{"compound": "PbK2BrF6", "space_group": "Fm-3m, cubic", "method": "DFT-PBEsol", "cell volume V [Å³]": 872.6, "number of formula units Z": 4, "volume per atom [Å³]": 21.82}
{"compound": "beta-arsenic tritelluride", "method": "HSE06+D3", "unit cell volume (hexagonal axes) [Å³]": 388.8, "number of atoms in the cell": 15, "volume per atom [Å³]": 25.92}
{"compound": "Ca2RuGaN", "space_group": "P4/mmm", "method": "DFT-HSE06", "cell volume V [Å³]": 93.19, "number of atoms in the cell": 5, "volume per atom [Å³]": 18.64}
{"compound": "Al2Pd", "space_group": "Fm-3m, cubic", "method": "r2SCAN+D3(BJ)-ATM", "unit cell volume (Z = 4) [Å³]": 203.6, "volume per atom [Å³]": 16.96}
{"compound": "H4MnO2Br2", "space_group": "C2/m, monoclinic", "method": "DFT-PBEsol", "remark": "not the ground state", "cell volume V (Z = 2) [Å³]": 257.3, "volume per atom [Å³]": 14.30}
{"compound": "Ta5W2", "space_group": "R-3m", "method": "vdW-DF-cx", "volume of the unit cell (hexagonal axes, Z = 3) [Å³]": 360.4, "volume per atom [Å³]": 17.16}
{"compound": "lithium tetraiodogallate (LiGaI4)", "space_group": "P2_1/c, monoclinic", "method": "HSE06+D3", "conventional cell volume (24 atoms) [Å³]": 810.2}
{"compound": "NbLa2KO6", "space_group": "C2/m, monoclinic", "method": "SevenNet-0 (machine-learned potential)", "volume of the unit cell [Å³]": 647.8, "number of atoms in the cell": 40}